First-principles data

| Formula | Space group | Theory | Average on-site force constant of Lu [N/m] | Average on-site force constant of Pt [N/m] | Average on-site force constant of Si [N/m] |
|---|---|---|---|---|---|
| LuPt2Si2 | P4/nmm | r2SCAN | 78 | 179 | 172 |